Calculated properties

formula & symmetry & method & result \\
\hline
Ba3Pd4In4 & Immm & r²SCAN & 5p orbital population per Ba atom (occupied states) 5.9; barium 5p band centre (filled states only, Fermi level at zero) -13.67 eV; 4d orbital population per Pd atom (occupied states) 9.5; palladium 4d band centre (filled states only, Fermi level at zero) -2.76 eV; 5s orbital population per In atom (occupied states) 1.3; indium 5s band centre (filled states only, Fermi level at zero) -5.38 eV \\
La$_3$Ni$_2$Sn$_3$ & Cmcm, #63 & r²SCAN & 5d orbital population per La atom (occupied states) 2.2; lanthanum 5d band centre (filled states only, Fermi level at zero) -1.98 eV; 4f orbital population per La atom (occupied states) 0.2; lanthanum 4f band centre (filled states only, Fermi level at zero) -1.30 eV; 3d orbital population per Ni atom (occupied states) 8.9; nickel 3d band centre (filled states only, Fermi level at zero) -1.50 eV \\
Ca$_3$FeRhO$_6$ & R-3c, #167 & r2SCAN+U & 3d orbital population per Fe atom (occupied states) 5.8; occupied Fe 3d band centre relative to the VBM -6.32 eV; 4d orbital population per Rh atom (occupied states) 7.3; occupied Rh 4d band centre relative to the VBM -2.70 eV; 2p orbital population per O atom (occupied states) 5.2; occupied O 2p band centre relative to the VBM -3.42 eV \\
YNi$_6$Si$_4$ & P-6m2, #187 & r²SCAN & 4d orbital population per Y atom (occupied states) 2.4; yttrium 4d band centre (filled states only, Fermi level at zero) -3.25 eV; 3d orbital population per Ni atom (occupied states) 8.9; nickel 3d band centre (filled states only, Fermi level at zero) -2.57 eV; 3p orbital population per Si atom (occupied states) 3.0; silicon 3p band centre (filled states only, Fermi level at zero) -4.48 eV \\
Zr$_3$Ir$_2$Sn$_3$ & P-62m, #189 & r²SCAN & 5p orbital population per Sn atom (occupied states) 2.8; tin 5p band centre (filled states only, Fermi level at zero) -3.48 eV \\
KMnBr$_4$ & P-1, #2 & r2SCAN+U+rVV10 & 3p orbital population per K atom (occupied states) 6.0; occupied K 3p band centre relative to the VBM -12.36 eV; 3d orbital population per Mn atom (occupied states) 5.1; occupied Mn 3d band centre relative to the VBM -3.73 eV; 4p orbital population per Br atom (occupied states) 5.5; occupied Br 4p band centre relative to the VBM -1.68 eV \\
La$_4$CoCd & F-43m, #216 & r²SCAN & 5d orbital population per La atom (occupied states) 2.4; lanthanum 5d band centre (filled states only, Fermi level at zero) -1.31 eV; 4f orbital population per La atom (occupied states) 0.1; lanthanum 4f band centre (filled states only, Fermi level at zero) -1.03 eV; 3d orbital population per Co atom (occupied states) 7.9; cobalt 3d band centre (filled states only, Fermi level at zero) -1.48 eV \\
CsUCl$_5$ & C2/c, #15 & r2SCAN+U & 5p orbital population per Cs atom (occupied states) 6.0; occupied Cs 5p band centre relative to the VBM -7.01 eV; 6d orbital population per U atom (occupied states) 2.1; 5f orbital population per U atom (occupied states) 2.8; occupied U 5f band centre relative to the VBM -0.67 eV; 3p orbital population per Cl atom (occupied states) 5.4 \\
Mg$_2$NiH$_4$ (magnesium nickel hydride) & C2/c, #15 & r²SCAN & 3d orbital population per Ni atom (occupied states) 9.1; occupied Ni 3d band centre relative to the VBM -1.75 eV; 1s orbital population per H atom (occupied states) 1.5; occupied H 1s band centre relative to the VBM -5.12 eV \\
CoRhGe & P4/nmm & r²SCAN & 3d orbital population per Co atom (occupied states) 7.8; cobalt 3d band centre (filled states only, Fermi level at zero) -2.58 eV; 4d orbital population per Rh atom (occupied states) 8.4; rhodium 4d band centre (filled states only, Fermi level at zero) -2.55 eV; 4s orbital population per Ge atom (occupied states) 1.4; germanium 4s band centre (filled states only, Fermi level at zero) -9.85 eV \\
KCuHfTe$_2$S & Cmcm, #63 & r2SCAN+rVV10 & 3p orbital population per K atom (occupied states) 6.0; occupied K 3p band centre relative to the VBM -14.65 eV; 3d orbital population per Cu atom (occupied states) 9.7; occupied Cu 3d band centre relative to the VBM -2.77 eV; 5d orbital population per Hf atom (occupied states) 2.8; 5s orbital population per Te atom (occupied states) 1.8 \\
NiPtGa & P6$_3$/mmc, #194 & r²SCAN & 3d orbital population per Ni atom (occupied states) 8.9; nickel 3d band centre (filled states only, Fermi level at zero) -1.58 eV; 5d orbital population per Pt atom (occupied states) 9.0; platinum 5d band centre (filled states only, Fermi level at zero) -3.70 eV; 4s orbital population per Ga atom (occupied states) 1.2; gallium 4s band centre (filled states only, Fermi level at zero) -7.52 eV \\
Cs$_4$KPu$_3$O$_{12}$ & I4/m, #87 & r2SCAN+U & 5p orbital population per Cs atom (occupied states) 5.9; occupied Cs 5p band centre relative to the VBM -6.65 eV; 3p orbital population per K atom (occupied states) 6.0; occupied K 3p band centre relative to the VBM -12.46 eV; 6d orbital population per Pu atom (occupied states) 1.6; occupied Pu 6d band centre relative to the VBM -3.59 eV \\
C$_{15}$H$_{12}$Au$_2$Cl$_6$N$_4$ & P-1, #2 & r2SCAN+rVV10 & 1s orbital population per H atom (occupied states) 0.7; occupied H 1s band centre relative to the VBM -5.90 eV; 3p orbital population per Cl atom (occupied states) 5.4; occupied Cl 3p band centre relative to the VBM -2.03 eV \\
C$_{22}$H$_{20}$Mn$_2$N$_4$O$_{12}$P$_2$ & P-1, #2 & r2SCAN+rVV10 & 2p orbital population per N atom (occupied states) 3.4; occupied N 2p band centre relative to the VBM -5.37 eV; 1s orbital population per H atom (occupied states) 0.6; occupied H 1s band centre relative to the VBM -7.38 eV; 3d orbital population per Mn atom (occupied states) 5.2; occupied Mn 3d band centre relative to the VBM -1.61 eV \\
TiVZn4 & P4/mmm & r²SCAN & 3d orbital population per Ti atom (occupied states) 3.3; titanium 3d band centre (filled states only, Fermi level at zero) -1.66 eV; 3d orbital population per V atom (occupied states) 4.2; vanadium 3d band centre (filled states only, Fermi level at zero) -1.56 eV; 3d orbital population per Zn atom (occupied states) 10; zinc 3d band centre (filled states only, Fermi level at zero) -7.66 eV \\